DFT results

We ran r2SCAN+rVV10 on SrC3 (P-1) and found that its total spin moment is 0.00 μB/formula unit.

When Co1 Rh1 Sn1 Zn1 (F4̄3m, #216) is calculated with r²SCAN (remark: other calculations of this phase find no net moment), the net moment per formula unit is 1.10 μB.

When Ni3Tl (I4/mmm) is calculated with r2SCAN+rVV10 (remark: the magnetic order is undecided), the total magnetic moment is 0.00 μB/formula unit.

We ran r²SCAN on Al4 Ca1 Na1 (P6₃mc, #186) and found that its net moment is 0.00 μB/formula unit.

When MnFeO(PO4) (C2/c) is calculated with r2SCAN+U+rVV10, the net magnetic moment is 0.00 μB per formula unit.

When Br2 N2 Se2 Zr3 (C2/m, #12) is calculated with r2SCAN+rVV10, the net magnetic moment per formula unit is 0.00 μB.

When Cs1 La1 S3 Zn1 (Cmcm, #63) is calculated with r2SCAN+rVV10, the total magnetic moment is 0.00 μB/formula unit.

We ran r²SCAN on Mg5 Pb1 Pd5 Rh1 (Pmmm, #47) and found that its net magnetic moment per formula unit is 0.00 μB.

We ran PBE+U on Eu2 Ni2 Sn1 (P4/mbm, #127) (remark: another spin order may be lower) and found that its magnetic moment is 14.18 μB/formula unit.

When Ir1 Sm1 (Pm3̄m, #221) is calculated with r²SCAN (remark: 4f moments left out; the magnetic order is undecided), the magnetic moment is 0.00 μB/formula unit.

When aragonite-type EuCO₃ is calculated with r²SCAN, the magnetic moment is 7.0 μB/formula unit.

We ran r²SCAN on Co2Al (P-3m1) and found that its net magnetic moment per formula unit is 2.87 μB.

We ran r²SCAN on B4 ZnO and found that its magnetic moment is 0.00 μB per formula unit.

When Ag3 P1 Se4 (Pmn2₁, #31) is calculated with r2SCANh, the magnetic moment is 0.00 μB/formula unit.

When K1 Te6 U2 (Immm, #71) is calculated with LDA (remark: another spin order may be lower), the magnetic moment is 3.60 μB/formula unit.

When LiRhTiO4 (Imma) is calculated with LDA, the total magnetic moment is 0.00 μB per formula unit.